Calculated properties

Crystal & Symmetry & Case & Functional & Result \\
\hline
NaMoO2 & P-1 & temperature: 900, bands: hse06, carriers: electrons, doping: 19 & phonons at Γ and the response to a field (r2SCAN) & static permittivity, as AMSET was given it 12.6; polar phonon's effective energy 57 meV \\
tetragonal Sr2Au5Ga3 & P-4m2 & - & r2SCAN & field gradient Vzz (Sr) 1.48 ×10²¹ V/m²; field gradient's asymmetry (Sr) 0.77; quadrupole coupling size (Sr) 10.9 MHz; highest NQR line (Sr) 1.73 MHz \\